Computed values

RbBaVO3 (space group Cmce) by PBE+U -> magnetic moment per formula unit 0.00 μB
ZrGeTe (space group P4/nmm, #129) by optB86b-vdW -> total magnetic moment per formula unit 0.00 μB
LuBi3O6 (space group R-3) by hybrid DFT (HSE06) -> total magnetic moment 0.00 μB per formula unit
TiV$_2$NbO$_8$ (space group Pm, #6) by hybrid DFT (HSE06) (remark: another spin order may be lower) -> net magnetic moment 3.0 μB/formula unit
NiBeZn$_2$S$_4$ (space group I$\bar{4}$2m, #121) by optB86b-vdW (remark: another spin order may be lower) -> magnetic moment 1.98 μB per formula unit
Fe$_3$NiB$_2$ (space group Fmm2, #42) by WC -> magnetic moment 5.10 μB per formula unit
Sc$_2$CI$_2$ (space group R$\bar{3}$m, #166) by HSE06+D3 -> total magnetic moment 0.00 μB per formula unit
HfZrCN (space group R3m, #160) by r2SCAN+rVV10 -> net magnetic moment per f.u. 0.00 Bohr magnetons
MnFe3As4 (space group Pm) by DFT (r2SCAN) -> magnetic moment 1.01 μB per formula unit
Sr2CaMn2O7 (space group Cmcm) by DFT (r2SCAN) -> total magnetic moment 0.00 μB per formula unit
L12 Fe3Pt (space group Pm-3m) by DFT (r2SCAN) -> net moment 9.42 μB/formula unit
Ag$_2$MoBr$_6$ (space group R$\bar{3}$, #148) by vdW-DF-C09 -> net magnetic moment per f.u. 2.02 Bohr magnetons
Pt$_4$CoCu$_5$ (space group C2/m, #12) by DFT (r2SCAN) (remark: another spin order may be lower) -> net magnetic moment 2.66 μB per formula unit
V$_2$CrFe (space group Fm$\bar{3}$m, #225) by DFT (r2SCAN) -> net magnetic moment per f.u. 0.58 Bohr magnetons
BeCdSi2P4 (space group I-4) by DFT (PBE) -> magnetic moment 0.00 μB/formula unit
B$_2$ONH (space group C2/m, #12) by r2SCAN+rVV10 -> magnetic moment 0.00 μB per formula unit
ZnSi$_2$C$_4$ (space group R$\bar{3}$m, #166) by DFT (r2SCAN) -> total spin moment per formula unit 0.00 μB
wakefieldite-(Nd) (neodymium vanadate) by DFT (PBEsol) (remark: 4f moments left out) -> net moment 0.00 μB/formula unit
cubic Cu$_3$B$_7$O$_{13}$Br by DFT (r2SCAN) -> magnetic moment 0.00 μB/formula unit
ZnSb2O4 (space group P42/mbc) by DFT (r2SCAN) -> net magnetic moment 0.00 μB/formula unit
ScOs$_2$ (space group P6$_3$/mmc, #194) by r2SCAN+rVV10 -> net moment per formula unit 0.00 μB
Na3N (space group P6/mmm) by DFT (r2SCAN) -> net moment per formula unit 0.00 μB
Li$_3$BSe$_3$ (space group P6$_3$/m, #176) by DFT (PBE) -> net magnetic moment 0.00 μB/formula unit
C$_8$H$_{12}$Cl$_4$N$_4$O$_2$V$_2$ (space group P$\bar{1}$, #2) by HSE06+D3 -> magnetic moment 2.00 μB/formula unit